Simulation summary

We ran r2SCAN meta-GGA on orthorhombic VNd7O4Se8 (#55) and found that its number of electrons in occupied 5d states per Nd atom is 1.4, its band center ε_5d − E_VBM of occupied Nd states is -3.29 eV, its number of electrons in occupied 3d states per V atom is 3.3, its band center ε_3d − E_VBM of occupied V states is -2.06 eV, its number of electrons in occupied 2p states per O atom is 4.9 and its band center ε_2p − E_VBM of occupied O states is -4.00 eV.

We ran r2SCAN+rVV10 on monoclinic Ga3In3As2Se6 (#6) and found that its magnetic moment is 0.00 μB per atom.